Calculated properties

According to r2SCAN-L, cubic Zr3CdC (Pm-3m) (in the Zr3InC lattice) has an electronic DOS in a window of about ±0.2 eV centered on the Fermi energy of 0.548 states/eV per atom. According to r2SCAN meta-GGA, Ca2HfZrSbP3 (Pm) (+1% biaxial strain in the (001) plane) has an electronic DOS in a window of about ±0.2 eV centered on the Fermi energy of 0.133 states/eV per atom, an elastic strain energy of 1.990 meV/atom and a mean in-plane stress σ∥ (positive = tensile) of 1.378 GPa. According to DFT-LDA, a (010) slab of orthorhombic Ag3GaAl2 (Pmmn) (slab thickness = 8.7 Å) has an electronic DOS in a window of about ±0.2 eV centered on the Fermi energy of 0.287 states/eV per atom. At the MS1 level, rhombohedral Rh3PtCu3 (R3m) shows an electronic DOS in a window of about ±0.2 eV centered on the Fermi energy of 1.232 states/eV per atom.